First-principles data

When Hf2VPd2 (I4/mmm) is calculated with PBEsol, the net magnetic moment μ is 0.49 μB per atom.
When pyroxmangite (MnSiO3) is calculated with r2SCAN+U, the net magnetic moment μ is 0.00 μB per atom.
We ran r2SCAN on Fe4MnTi5 (P4/mmm) and found that its net magnetic moment μ is 0.04 μB per atom.
We ran r2SCAN on Pt9RhMg2 (P4/mmm) and found that its net magnetic moment μ is 0.00 μB per atom.
When PbNiNa2O4 (P2/m) is calculated with HISS, the net magnetic moment μ is 0.25 μB per atom.
We ran TASK on WReTe4 (P-3m1) ((2,2) superlattice) and found that its net magnetic moment μ is 0.16 μB per atom.
We ran HSE06 on GaCoIrV (F-43m) and found that its net magnetic moment μ is 0.50 μB per atom.
We ran r2SCAN+U on SnCrLi4O6 (C2) and found that its net magnetic moment μ is 0.17 μB per atom.
We ran r2SCAN on ordered GaSn0.5Ge2.5 (P-42m) and found that its net magnetic moment μ is 0.00 μB per atom.